DFT results

Within r2SCAN+U, cubic K2Ni2(SO4)3 (P213) is found to have an elastic constant C11 of 126 GPa, an elastic constant C12 of 37.7 GPa and an elastic constant C44 of 38.0 GPa.
monoclinic Cs2Ac2USe6 (C2/m) was studied in r2SCAN+rVV10, where its shortest U–Se distance equals 2.85 Å, its shortest Ac–Se distance equals 3.10 Å and its shortest Cs–Se distance equals 3.63 Å.
InZr2TiN5 (P21) was studied in r²SCAN, where its magnetic moment per atom equals 0.00 Bohr magnetons per atom.
monoclinic Y3Fe2Ge7 (C2/m) was studied in r²SCAN, where its rigidity modulus equals 44 GPa and its Young modulus equals 112 GPa.